CdIn4As4S (R3m)
functional: r2SCAN+rVV10
average phonon frequency: 151 cm^-1
Θ_D from the first moment of the phonon DOS: 289 K
widest phononic band gap: 42 cm^-1
zero-point energy correction: 28.1 meV per atom
c_V(298 K): 0.261 kJ/(kg K)

Ba2P2O7 (Pnma)
functional: r2SCAN meta-GGA
average Ba vibrational frequency ω_av: 102 cm^-1
average P vibrational frequency ω_av: 638 cm^-1
average O vibrational frequency ω_av: 489 cm^-1

MgMnTe2 (P-4m2)
functional: r2SCAN+rVV10
average Mg vibrational frequency ω_av: 229 cm^-1
average Mn vibrational frequency ω_av: 155 cm^-1
average Te vibrational frequency ω_av: 96 cm^-1

C4H4BrCsN2O3 (P21/c)
functional: r2SCAN+rVV10
average Cs vibrational frequency ω_av: 61 cm^-1
average C vibrational frequency ω_av: 937 cm^-1
average O vibrational frequency ω_av: 495 cm^-1
average N vibrational frequency ω_av: 751 cm^-1
average H vibrational frequency ω_av: 1672 cm^-1
average Br vibrational frequency ω_av: 77 cm^-1

YbB2O4 (Pbcn)
functional: r2SCAN meta-GGA
average Yb vibrational frequency ω_av: 91 cm^-1
average B vibrational frequency ω_av: 893 cm^-1
average O vibrational frequency ω_av: 514 cm^-1

K3DySi2O7 (P63/mcm)
functional: r2SCAN meta-GGA
average K vibrational frequency ω_av: 128 cm^-1
average Dy vibrational frequency ω_av: 148 cm^-1
average Si vibrational frequency ω_av: 596 cm^-1
average O vibrational frequency ω_av: 453 cm^-1

Sm2Ta2O7Cl2 (C2/m)
functional: r2SCAN meta-GGA
average Sm vibrational frequency ω_av: 134 cm^-1
average Ta vibrational frequency ω_av: 188 cm^-1
average O vibrational frequency ω_av: 440 cm^-1
average Cl vibrational frequency ω_av: 195 cm^-1

MnS2 (manganese disulfide) (P-3m1)
functional: r2SCAN+rVV10
average Mn vibrational frequency ω_av: 225 cm^-1
average S vibrational frequency ω_av: 262 cm^-1